- LiCeOTe [P4/nmm]: r2SCAN meta-GGA mean Bader basin volume (Li) 3.8 Å³, mean Bader basin volume (Ce) 19.8 Å³, mean Bader basin volume (O) 13.5 Å³, mean Bader basin volume (Te) 47.7 Å³
- YAu2In [P6_3/mmc]: r2SCAN meta-GGA mean Bader basin volume (Y) 15.5 Å³, mean Bader basin volume (Au) 25.1 Å³, mean Bader basin volume (In) 21.1 Å³
- Ca2Cu15Zn2 [R-3m]: r2SCAN meta-GGA mean Bader basin volume (Ca) 13.0 Å³, mean Bader basin volume (Cu) 13.9 Å³, mean Bader basin volume (Zn) 13.4 Å³
- BaMnGe [P4/nmm]: r2SCAN meta-GGA mean Bader basin volume (Ba) 31.0 Å³, mean Bader basin volume (Mn) 16.0 Å³, mean Bader basin volume (Ge) 33.7 Å³
- Ba6NSe2I3 [C2/m]: r²SCAN+rVV10 mean Bader basin volume (Ba) 29.7 Å³, mean Bader basin volume (N) 23.6 Å³, mean Bader basin volume (Se) 41.2 Å³, mean Bader basin volume (I) 50.2 Å³
- α-Ho2Si2O7: r2SCAN meta-GGA mean Bader basin volume (Ho) 12.8 Å³, mean Bader basin volume (Si) 2.8 Å³, mean Bader basin volume (O) 14.0 Å³
- Ca(HSeO4)2·H2O [P2_1/c]: r²SCAN+rVV10 mean Bader basin volume (Ca) 11.6 Å³, mean Bader basin volume (H) 1.6 Å³, mean Bader basin volume (Se) 8.0 Å³, mean Bader basin volume (O) 15.4 Å³
- La2Ag4Al5 [Fmmm]: r2SCAN meta-GGA mean Bader basin volume (La) 23.6 Å³, mean Bader basin volume (Ag) 26.1 Å³, mean Bader basin volume (Al) 16.1 Å³
- Ag2Au5Al3 [C2/c]: r2SCAN meta-GGA mean Bader basin volume (Ag) 16.9 Å³, mean Bader basin volume (Au) 22.5 Å³, mean Bader basin volume (Al) 7.3 Å³
- UHBr6 [P-1]: r²SCAN+rVV10 mean Bader basin volume (U) 18.8 Å³, mean Bader basin volume (H) 3.7 Å³, mean Bader basin volume (Br) 37.0 Å³
- Sr2Rh4AgSb3 [P-4m2]: r2SCAN meta-GGA mean Bader basin volume (Sr) 18.4 Å³, mean Bader basin volume (Rh) 22.0 Å³, mean Bader basin volume (Ag) 19.3 Å³, mean Bader basin volume (Sb) 23.8 Å³
- Rb2GeBr2F4 [I4/mmm]: r²SCAN+rVV10 mean Bader basin volume (Rb) 27.1 Å³, mean Bader basin volume (Ge) 6.8 Å³, mean Bader basin volume (Br) 41.6 Å³, mean Bader basin volume (F) 16.6 Å³
- Ga2GeBi [I-42d]: r²SCAN+rVV10 mean Bader basin volume (Ga) 21.5 Å³, mean Bader basin volume (Ge) 26.6 Å³, mean Bader basin volume (Bi) 37.4 Å³
- MnRhTe4 [P2/m]: r²SCAN+rVV10 mean Bader basin volume (Mn) 12.6 Å³, mean Bader basin volume (Rh) 17.6 Å³, mean Bader basin volume (Te) 30.2 Å³
- C3H5ClN4O4 [P21/c]: r²SCAN+rVV10 mean Bader basin volume (C) 6.7 Å³, mean Bader basin volume (H) 4.9 Å³, mean Bader basin volume (O) 15.7 Å³, mean Bader basin volume (N) 10.5 Å³, mean Bader basin volume (Cl) 26.8 Å³
- Ba2Zn4Sn3Bi [P-4m2]: r2SCAN meta-GGA mean Bader basin volume (Ba) 28.1 Å³, mean Bader basin volume (Zn) 19.8 Å³, mean Bader basin volume (Sn) 31.7 Å³, mean Bader basin volume (Bi) 33.2 Å³